1. InSe3Si (space group R-3), wavelength: 470, thickness: 400, diameter: 20, bias: 0.8, gap: HSE06, bands: semilocal, shift: 0.32: AMSET (on r2SCAN's bands) (remark: with an input set by hand) electron mobility in the photodiode 241.6 cm²/Vs, hole mobility in the photodiode 23.5 cm²/Vs
2. IrPSe (space group Pca21), wavelength: 430, thickness: 400, diameter: 20, bias: 0.8, gap: HSE06, bands: semilocal: AMSET (on r2SCAN's bands) electron mobility in the photodiode 293.1 cm²/Vs, hole mobility in the photodiode 213.2 cm²/Vs